PET-OMAD-S (machine-learned potential) run on ordered AlP0.25As0.75 (I-42m, #121) finished: volume per atom = 22.2 Å³ per atom
MACE-MPA-0+D3(BJ) (machine-learned potential) run on Mo4S5SeTe2 (Cm, #8), two-dimensional structure, 1-layer-thick film finished: cleavage energy = 0.51 J/m^2
r2SCAN+rVV10 run on Ba4NI4Br (I222, #23) finished: volume per atom = 41.8 Å³ per atom
r2SCAN+rVV10 run on YAsSe (P4/nmm, #129) finished: mass density = 6.11 g cm⁻³, E_hull (compound itself excluded from the hull) = 21 meV atom⁻¹, cohesive energy of the solid = 5.04 eV per atom, DOS at the Fermi level = 0.12 per eV per atom